Crystal, Space group, Theory, Remark, Result
Li, Im-3m, r2SCAN, -, volume of the conventional unit cell 42.30 Å³; number of atoms in the cell 2
K2LiBiI6, Fm-3m, PBEsol, -, cell volume 1652 Å³; number of formula units Z 4
tantalum germanide (TaGe), "I-4m2, no. 119", PBEsol, -, unit-cell volume (Z = 2) 69.98 Å³
ThBi, Fm-3m, r2SCAN, -, unit cell volume (Z = 4) 273.6 Å³; volume per atom 34.20 Å³
CsY3Sb2Te2, R-3m, r2SCAN+rVV10, -, cell volume (hexagonal axes) 816.5 Å³; number of formula units Z 3; volume per atom 34.02 Å³
silver chromium diselenide, "R3m, no. 160", r2SCAN, -, unit cell volume (hexagonal axes) 254.3 Å³; number of atoms in the cell 12; volume per atom 21.19 Å³
Na2Tl4PbBi intermetallic, "I4/mmm, no. 139", PBEsol, -, volume of the unit cell (Z = 2) 444.2 Å³
RuNiAl2 intermetallic, "Fm-3m, no. 225", MACE-MPA-0 (machine-learned potential), -, cell volume 204.3 Å³; number of formula units Z 4
Ti5SnAs6, C2/m, PBE, -, cell volume V 448.7 Å³; number of atoms in the cell 24
OsIr3Al4 intermetallic, "Im-3m, no. 229", r2SCAN, -, unit-cell volume (16 atoms) 214.1 Å³; volume per atom 13.38 Å³
YPdIn intermetallic, "P-62m, no. 189", r2SCAN, -, conventional cell volume (Z = 3) 195.8 Å³
barium cadmium oxide (BaCd3O4), "Cmmm, no. 65", r2SCAN, -, unit-cell volume 239.3 Å³; number of formula units Z 2
Rh6Sm2BC, "Fm-3m, no. 225", r2SCAN, doubtful: the cell isn't fully relaxed, volume of the unit cell (40 atoms) 595.4 Å³
cadmium mercury selenide (CdHgSe2), "P-4m2, no. 115", PBE, -, volume of the unit cell 121.0 Å³; number of formula units Z 1; volume per atom 30.26 Å³
Ag2InSn, P4/mmm, PET-OMat-S (machine-learned potential), -, unit cell volume 86.99 Å³; number of formula units Z 1
Pd3Al, Pm-3m, SevenNet-l3i5 (machine-learned potential), -, unit cell volume (Z = 1) 60.04 Å³
Ti2ZnGa3 intermetallic, "P2/m, no. 10", r2SCAN, -, volume of the unit cell 91.02 Å³; number of formula units Z 1
AuAsTe, "C2/c, no. 15", HSE06, -, volume of the unit cell 643.3 Å³; number of formula units Z 8; volume per atom 26.81 Å³
niobium vanadium fluoride (NbVF6), "P-1, no. 2", r2SCAN+U+rVV10, -, volume of the unit cell 107.4 Å³; number of atoms in the cell 8; volume per atom 13.43 Å³
sodium metaborate, "R-3c, no. 167", r2SCAN, -, "cell volume V (hexagonal axes, 72 atoms) 769.0 Å³"
rutile NbO2, P42/mnm, r2SCAN, -, cell volume (Z = 2) 70.63 Å³
AcSCl, "F-43m, no. 216", HSE06, -, unit cell volume 348.9 Å³; number of atoms in the cell 12
barium bismuth oxide (Ba3Bi2O8), "R-3m, no. 166", r2SCAN, -, "unit cell volume (hexagonal axes, 39 atoms) 724.6 Å³"
Sn2CdSSe2, "P3m1, no. 156", r2SCAN+rVV10, -, cell volume (Z = 1) 147.5 Å³